First-principles data

crystal, space group, theory, remark, result
CsMn2P2, I4/mmm, DFT (r2SCAN), -, total magnetic moment 0.00 μB per formula unit
InNi₆Te₂, "I4mm, no. 107", DFT (r2SCAN), the magnetic order is undecided, magnetic moment 0.00 μB per formula unit
CuIrSi₂, "P6̄m2, no. 187", DFT (r2SCAN), -, net moment 0.00 μB/formula unit
Au₃CuNa₂, "R3̄m, no. 166", DFT (r2SCAN), -, net magnetic moment 0.00 μB per formula unit